Formula & Functional & Remark & Work of separation (WoS) [J/m^2] \\
\hline
CoAl (110) (Pm-3m)/AgTaF$_{6}$ (102) (P4$_{2}$/mcm) junction & r2SCAN+rVV10 & this method failed a lab check: work of separation & 1.08 \\